First-principles data

Compound; Space group; Case; Theory; Result; observed
hexagonal TaW2N3; P-6m2; -; GGA-PBE; average DOS within approximately ±0.2 eV of the Fermi level 0.412 states/eV per atom; -
rhombohedral K2Al2Sb2O7; R-3m; -; GGA-PBEsol; D_calc 3.48 g/cm^3; -
KMgH3; Pm-3m; -; HSE06@PBE; calculated bandgap 3.63 eV; -
orthorhombic Ti2NbCN2; Imm2; -; PET-MAD-S 1.6 (machine-learned potential); mean atomic volume 10.2 Å³ per atom; -
rhombohedral MoSe2; R3m; -; HSE06+D3; "electronic dielectric constant 13.51; frequency of the lowest-lying optic mode at the zone centre 183 cm⁻¹; frequency of the highest optical mode at the Γ point (LO–TO splitting included) 378 cm⁻¹"; MoSe2 (2H, P63/mmc): electronic permittivity = 17.1 (in the basal plane, infrared reflectivity)
LiBeMoO3; P63mc; -; r²SCAN+U; magnetic moment per atom 0.00 μB per atom; -
tetragonal Ba3Lu2O5Cl2; I4/mmm; -; GGA-PBE; "D_calc 6.31 g/cm^3; ΔE vs. competing phases -20 meV/atom; E_coh per atom 5.73 eV atom⁻¹"; -
K3TaTe4; P-421c; -; GGA-PBE; "D_calc 4.10 g/cm^3; ΔE vs. competing phases -50 meV/atom; E_coh per atom 3.34 eV atom⁻¹"; -
tetragonal LiPdAuZn; I4/mmm; -; r²SCAN+rVV10; magnetic moment per atom 0.00 μB per atom; -
orthorhombic BeCN2; Cmc21; -; HSE; magnetic moment per atom 0.00 μB per atom; -
Cu2SeS; P-4m2; -; r²SCAN; "D_calc 5.31 g/cm^3; ΔE vs. competing phases 13 meV/atom; E_coh per atom 3.56 eV atom⁻¹; DOS at the Fermi level 0.82 per eV per atom"; -
orthorhombic BaCdS2; Cmcm; -; r²SCAN; "D_calc 4.71 g/cm^3; E_coh per atom 3.86 eV atom⁻¹"; -
cubic InTe; Pm-3m; -; r²SCAN+rVV10; "width of the photon-energy interval showing hyperbolic behaviour 0.00 eV; chroma 29; perceptual lightness L* 67; a* (+ red, − green) 21; color coordinate b* -20; lowest principal plasma energy 6.51 eV"; -
rhombohedral GeC; R-3m; (0001)-plane biaxial strain: -1.2%; GGA-PBEsol; "cell length a 3.182 Å; cell length c 16.41 Å; D_calc 5.862 g/cm^3; average nearest-neighbor distance ⟨d_NN⟩ 1.768 Å; minimum first-shell coordination distance d_min of Ge 1.977 Å; maximum first-shell bond length around germanium 1.977 Å"; -
YInS2; R-3m; -; r²SCAN; "smallest principal effective mass of holes 0.18 m0; highest hole effective mass in any crystal direction 0.55 m0; energy separation between the highest and second-highest valence bands at the VBM k-point 1.69 eV; minimum interband spacing to the next-higher band over near-edge electron states 0.05 eV; smallest r2SCAN-calculated vertical energy distance from the hole band to the next band near the VB edge 1.59 eV"; -
triclinic BeMnAl2O6; P-1; -; r²SCAN; ΔH_f -2.81 eV atom⁻¹; -